Simulation summary

With r²SCAN, we obtain for rhombohedral SrNiZnGa in R3m (keeping the SrAgZnGa lattice) a DOS within ~0.2 eV of EF of 0.581 states/eV per atom and an average Fermi velocity of 4.682 10⁵ m/s. With r²SCAN with HSE06 band edges, we obtain for P on the Si site (P_Si) in orthorhombic La2SiO4Se in Pbcm (growth conditions giving the lowest defect formation energy) a formation energy E_f of the defect with charge +1 for a Fermi level at the top of the valence band of -0.87 eV and a formation energy E_f of the defect with charge -1 for a Fermi level at the top of the valence band of 3.96 eV. With r²SCAN+rVV10, we obtain for trigonal CaMgBiI in P-3m1 a modulus of rigidity of 13 GPa and an elastic modulus of 33 GPa. Calculations on orthorhombic CaCu3O4 in Cmmm with HSE06 yield a size of the largest magnetic moment inside any copper atomic sphere of 0.69 μB. With r²SCAN shifted to the HSE06 gap, we obtain for tetragonal Ba2ScO3Cl in P4/nmm an absorption threshold for vertical transitions at α = 1 μm⁻¹ of 5.76 eV, a theoretical absorption edge offset above Eg of 0.80 eV, an absorption threshold for vertical transitions at α = 10 μm⁻¹ of 6.16 eV, a direct contribution to the absorption coefficient at 589 nm of 0.00 per μm and a η_max of an ideal 0.5 μm thick solar cell (direct transitions only) of 0.0 %. With PBEsol, we obtain for tetragonal SrIrPb in P4/nmm (under 4 GPa pressure) a DOS within ~0.2 eV of EF of 0.558 states/eV per atom. With r²SCAN, we obtain for ScPd4Pt in Cmmm a bare Drude plasma energy of 4.31 eV, a minimum unscreened plasma energy over polarizations of 4.18 eV, a first (lowest) plasmon energy of 8.67 eV, a quasi-static Q_LSPR (−ε1/ε2) at 633 nm of 0.06, a percentage of solar radiation absorbed by an opaque slab of 38 % and a daylight transmission at 10 nm thickness of 19 %. Calculations on melt-quenched amorphous Fe61Y21Si18 (at.%) with r²SCAN (remark: a learned potential made the glass) yield an isochoric specific heat capacity from harmonic phonons at 100 K of 0.245 J/g·K, an isochoric specific heat capacity from harmonic phonons at 150 K of 0.323 J/g·K, an isochoric specific heat capacity from harmonic phonons at 200 K of 0.363 J/g·K, an isochoric specific heat capacity from harmonic phonons at 250 K of 0.385 J/g·K, an isochoric specific heat capacity from harmonic phonons at 300 K of 0.399 J/g·K and an isochoric specific heat capacity from harmonic phonons at 400 K of 0.413 J/g·K. Calculations on orthorhombic PrRhZn in Pnma with r²SCAN yield a ΔEf of -0.7 eV atom⁻¹. Calculations on trigonal SrGeTeO6 in P312 with DD-RSH-CAM with spin-orbit coupling yield a theoretical difference between the lowest direct and fundamental band gaps (E_dir − Eg) in DD-RSH-CAM of 0.18 eV. Calculations on cubic CuAlCr4Te8 in F-43m with r²SCAN+rVV10 yield an average Bader charge of Cu of 0.25 e, an average Bader charge of Al of 1.98 e, an average Bader charge of Cr of 1.02 e and an average Bader charge of Te of -0.79 e. With rVV10, we obtain for a sheet of Hf2SnSSe5 in Cm (2 layers) (remark: doubtful: the gap is so narrow that the bands may be crossed or inverted) a theoretical lowest direct bandgap of 0.400 eV.